Formula	Symmetry	Case	Method	Remark	Magnetic moment [μ_B/atom]
LaY12Co6	Im-3	-	r2SCAN meta-GGA	-	0.15
FeSbO4	I41md	spins alternating (001) planes	SCAN	-	0.00
LiNi4O8	C2/m	-	r2SCAN+U	the magnetic order is undecided	0.08
Pt2Sn3	P63/mmc	-	r2SCAN meta-GGA	-	0.00
MgNi2Bi	P-4	-	r2SCAN+rVV10	the magnetic order is undecided	0.02
Tl6Fe3Br14	P1	-	r2SCAN+U+rVV10	-	0.17
HfSi2O6	C2	-	r2SCAN meta-GGA	-	0.00
MgMn(CO3)2	R-3	-	r2SCAN+U	-	0.00
Hf4Mn	Ibam	+0.5% biaxial strain in the (001) plane	BEEF-vdW	-	0.15
MnCu3Zn4	P4/mmm	-1.5% biaxial strain in the (100) plane	GGA-PBEsol	-	0.33
SrBi6O4(PO4)4	P-1	-	r2SCAN meta-GGA	-	0.00
FeTeSe	P2/m	-	r2SCAN meta-GGA	-	0.04
CaCu3Ir4O12	Im-3	-	r2SCAN meta-GGA	-	0.05
Fe3Si2	R-3m	-2.25% biaxial strain in the (0001) plane	HSE06 hybrid DFT	-	1.36
La5Pt2O12	C2/m	-	r2SCAN+rVV10	the magnetic order is undecided	0.05
MnCoRuZn	F-43m	-	r2SCAN meta-GGA	-	0.00
Li2Fe3Pd3Al8	Pm-3m	-	GGA-PBEsol	-	0.05
CaNi4Ag	F-43m	-	r2SCAN meta-GGA	-	0.31
Mn2Ge	P63/mmc	-	HSE06 hybrid DFT	-	2.77
ScMg4	I4/m	-	r2SCAN meta-GGA	-	0.08
Sr8As2N3	C2/m	-	r2SCAN+rVV10	-	0.07
FeCu12In3	P4/mmm	+3% uniaxial strain along [100]	GGA-PBEsol	-	0.16
CaY3Co	C2/m	-	r2SCAN meta-GGA	-	0.00
CrMoSi2C4	P3m1	-	r2SCAN meta-GGA	-	0.16